Calculated properties

r2SCAN gives NbNi3Pt4 [I4/mmm] a mean Bader charge (Nb) of 1.67 e, a mean Bader charge (Ni) of 0.27 e and a mean Bader charge (Pt) of -0.62 e.
r2SCAN predicts that Rh5Ba6O16 [Cmce] has a mean Bader charge (Ba) of 1.62 e, a mean Bader charge (Rh) of 1.51 e and a mean Bader charge (O) of -1.08 e.
r2SCAN predicts that V2CSb [P63/mmc] has a mean Bader charge (V) of 1.25 e, a mean Bader charge (C) of -1.85 e and a mean Bader charge (Sb) of -0.66 e.
r2SCAN gives IrCa2O4 [P-62m] a mean Bader charge (Ca) of 1.56 e, a mean Bader charge (Ir) of 1.66 e and a mean Bader charge (O) of -1.19 e.
r2SCAN predicts that RhW4V5 [P4/mmm] has a mean Bader charge (V) of 0.82 e, a mean Bader charge (W) of -0.72 e and a mean Bader charge (Rh) of -1.18 e.
r2SCAN+U+rVV10 gives manganese tungstate (MnWO4) [C2/c] a mean Bader charge (Mn) of 1.63 e, a mean Bader charge (W) of 3.12 e and a mean Bader charge (O) of -1.19 e.
r2SCAN gives HfLa2O5 [C2/c] a mean Bader charge (La) of 2.13 e, a mean Bader charge (Hf) of 2.70 e and a mean Bader charge (O) of -1.39 e.
r2SCAN+rVV10 predicts that SrRa3Po4 [Cmmm] has a mean Bader charge (Ra) of 1.40 e, a mean Bader charge (Sr) of 1.49 e and a mean Bader charge (Po) of -1.42 e.
r2SCAN gives Ni3Sc2Si [P63/mmc] a mean Bader charge (Sc) of 1.52 e, a mean Bader charge (Ni) of -0.83 e and a mean Bader charge (Si) of -0.54 e.
r2SCAN predicts that InAlSn [F-43m] has a mean Bader charge (In) of -0.07 e, a mean Bader charge (Al) of 0.56 e and a mean Bader charge (Sn) of -0.49 e.
r2SCAN+rVV10 gives CsBr2Cl6 [C2/c] a mean Bader charge (Cs) of 0.89 e, a mean Bader charge (Br) of 0.16 e and a mean Bader charge (Cl) of -0.20 e.
r2SCAN+U gives MgCrVP2O10H2 [P-1] a mean Bader charge (Mg) of 1.77 e, a mean Bader charge (Cr) of 1.92 e, a mean Bader charge (V) of 2.07 e, a mean Bader charge (H) of 0.62 e, a mean Bader charge (P) of 3.90 e and a mean Bader charge (O) of -1.48 e.
r2SCAN+rVV10 gives SiBCNH3Cl5 [P21/m] a mean Bader charge (Si) of 3.06 e, a mean Bader charge (B) of 2.17 e, a mean Bader charge (C) of 0.29 e, a mean Bader charge (N) of -1.96 e, a mean Bader charge (H) of 0.06 e and a mean Bader charge (Cl) of -0.75 e.
r2SCAN gives In6Ni3La [Pmmn] a mean Bader charge (La) of 1.39 e, a mean Bader charge (Ni) of -0.52 e and a mean Bader charge (In) of 0.03 e.
r2SCAN+rVV10 predicts that C14H15N5S [P-1] has a mean Bader charge (C) of 0.22 e, a mean Bader charge (H) of 0.05 e, a mean Bader charge (N) of -0.82 e and a mean Bader charge (S) of 0.23 e.
r2SCAN+rVV10 gives Bi5LaO9 [Cm] a mean Bader charge (La) of 2.18 e, a mean Bader charge (Bi) of 1.86 e and a mean Bader charge (O) of -1.28 e.
r2SCAN+U predicts that Fe4Mn5O12 [P-1] has a mean Bader charge (Mn) of 1.64 e, a mean Bader charge (Fe) of 1.89 e and a mean Bader charge (O) of -1.31 e.
r2SCAN+rVV10 predicts that Sr3Ba2Sb3 [P63/mcm] has a mean Bader charge (Ba) of 1.21 e, a mean Bader charge (Sr) of 1.29 e and a mean Bader charge (Sb) of -2.01 e.
r2SCAN gives Pt3IrMg4 [P4/mmm] a mean Bader charge (Mg) of 1.63 e, a mean Bader charge (Ir) of -1.73 e and a mean Bader charge (Pt) of -1.59 e.
r2SCAN predicts that Ga3La2Si [Fmmm] has a mean Bader charge (La) of 1.42 e, a mean Bader charge (Ga) of -0.64 e and a mean Bader charge (Si) of -0.92 e.
r2SCAN gives bismuth oxide (Bi2O3) [Pbcn] a mean Bader charge (Bi) of 1.86 e and a mean Bader charge (O) of -1.24 e.
r2SCAN predicts that Sn3CuLa2 [Cm] has a mean Bader charge (La) of 1.32 e, a mean Bader charge (Cu) of -0.44 e and a mean Bader charge (Sn) of -0.73 e.
r2SCAN gives Pd3CuZn6 [P21/m] a mean Bader charge (Pd) of -0.55 e, a mean Bader charge (Cu) of -0.12 e and a mean Bader charge (Zn) of 0.30 e.
r2SCAN+rVV10 gives C10H16N8O3 [I41] a mean Bader charge (C) of 0.76 e, a mean Bader charge (H) of 0.30 e, a mean Bader charge (O) of -1.25 e and a mean Bader charge (N) of -1.07 e.